Computed values

Compound, Symmetry, Method, Volume of the conventional unit cell [Å³], Number of atoms in the cell
IrBa4, Cmmm, r²SCAN+rVV10, 513.4, 10